Simulation summary

formula  case  method  remark  density of states mass of all valleys at 300 K [m_e]  effective density of states at 300 K [×10¹⁹ per cm³]  modelled Seebeck coefficient at 1e18 per cm3 at 300 K [μV/K]  modelled highest power factor at 300 K [μW/(cm K²)]  electronic permittivity  static permittivity
zinc blende boron nitride  n-type conduction  PBEsol on HSE06 bands  The power factor isn't converged with the carriers' mesh of wavevectors  0.86  2.0  -440  160  4.20  6.5
zircon-type scandium vanadate  hole-type charge carriers  PBEsol on HSE06 bands  -  4.1  21  620  3.5  4.30  18.5